First-principles data

Crystal	Space group	Method	Result
Lu6N3S2O	No. 12	SevenNet-l3i5 (machine-learned potential)	unit cell volume 363.9 Å³; number of atoms in the cell 24
NiGe2O6	No. 62	DFT (r2SCAN)	unit cell volume (36 atoms) 334.4 Å³
CdZn4S4Te	No. 160	PET-OMAD-S (machine-learned potential)	unit cell volume (hexagonal axes, 30 atoms) 658.5 Å³
Ge2SSe	No. 166	DFT (r2SCAN)	unit cell volume (hexagonal axes) 250.3 Å³; number of formula units Z 3; volume per atom 20.86 Å³
TiCoBi	F-43m	DFT (PBEsol)	unit cell volume 210.5 Å³; number of formula units Z 4
indium aluminum nitride (InAlN2)	No. 156	DFT (r2SCAN)	unit cell volume 51.74 Å³; number of atoms in the cell 4
Sn2GeSi	I-42d	DFT (PBEsol)	unit cell volume 444.2 Å³; number of formula units Z 4
manganese cobalt nickel silicide (Mn2Co3NiSi2)	No. 115	DFT (r2SCAN)	unit cell volume 89.12 Å³; number of atoms in the cell 8; volume per atom 11.14 Å³
HfTiGe	P4/nmm	DFT (r2SCAN)	unit cell volume 105.7 Å³; number of formula units Z 2
copper gallium aluminum selenide (Cu2GaAlSe4)	No. 82	DFT (LDA)	unit cell volume 333.6 Å³; number of formula units Z 2
KNdMnWO6	No. 4	r2SCAN+U	unit cell volume (Z = 2) 258.2 Å³
calcium molybdenum oxide (Ca2MoO4)	No. 61	r2SCAN+U	unit cell volume 369.6 Å³; number of atoms in the cell 28
cesium potassium copper bromide (CsKCuBr4)	No. 11	r2SCAN+U+rVV10	unit cell volume 463.4 Å³; number of atoms in the cell 14
Sc8BiSbSe6	No. 65	PET-OMat-S (machine-learned potential)	unit cell volume 709.3 Å³; number of formula units Z 2
Gd2CoPo2O6(SO4)2	No. 2	r2SCAN+U	unit cell volume 289.0 Å³; number of atoms in the cell 21
silver aluminum gallium oxide (Ag3AlGa2O6)	No. 12	hybrid DFT (HSE06)	unit cell volume (24 atoms) 280.7 Å³